compound, space group, method, result
Hf2PbSiO8, I-4m2, revPBE, unit-cell volume (24 atoms) 309.5 Å³; volume per atom 12.90 Å³
cubic YSn₃, -, GGA-PBEsol, unit cell volume (4 atoms) 100.2 Å³; volume per atom 25.06 Å³
Cu6PtO8, P-1, r2SCAN+U, unit cell volume 161.1 Å³; number of atoms in the cell 15
CsRbAu₂SSe, Amm2, GGA-PBEsol, conventional cell volume 434.7 Å³; number of formula units Z 2